## Na₈P₈O₂₄·6H₂O [P1̄, no. 2]
r2SCAN results
Bader partial charge averaged over Na sites: 0.90 e
Bader partial charge averaged over H sites: 0.62 e
Bader partial charge averaged over P sites: 3.85 e
Bader partial charge averaged over O sites: -1.51 e

## LaPdAuGe₂ [P4/nmm, no. 129]
r2SCAN results
Bader partial charge averaged over La sites: 1.62 e
Bader partial charge averaged over Pd sites: -0.84 e
Bader partial charge averaged over Au sites: -0.72 e
Bader partial charge averaged over Ge sites: -0.03 e

## Y₃MgIn [Cmcm, no. 63]
r2SCAN results
Bader partial charge averaged over Y sites: 0.99 e
Bader partial charge averaged over Mg sites: -0.30 e
Bader partial charge averaged over In sites: -2.38 e

## Ca₂Ni₃PdSb₄ [P4̄m2, no. 115]
r2SCAN results
Bader partial charge averaged over Ca sites: 1.43 e
Bader partial charge averaged over Ni sites: -0.38 e
Bader partial charge averaged over Pd sites: -0.67 e
Bader partial charge averaged over Sb sites: -0.26 e